DFT results

PET-MAD-S 1.6 (machine-learned potential) gives Pt2Rh (I4/mmm) a unit cell volume of 89.04 Å³ and a number of atoms in the cell of 6.